Calculated properties

DFT (r2SCAN) gives intermetallic Mn2Ni9Ir (P4/mmm, no. 123) a net magnetization of 1.27 μB per atom.